Calculated properties

| Crystal | Symmetry | Case | Method | Seebeck coefficient at 300 K (doping 1e+18 per cm³) [μV/K] | Seebeck coefficient at 300 K (doping 1e+19 per cm³) [μV/K] | Seebeck coefficient at 300 K (doping 1e+20 per cm³) [μV/K] | Seebeck coefficient at 300 K (doping 1e+21 per cm³) [μV/K] |
|---|---|---|---|---|---|---|---|
| SrZrO3 | Cmcm | electrons | r2SCAN + spin-orbit coupling | -474 | -280 | -115 | -51 |
| zincblende AlP | - | negative charge carriers (e⁻) | r2SCAN + spin-orbit coupling | -458 | -264 | -100 | -28 |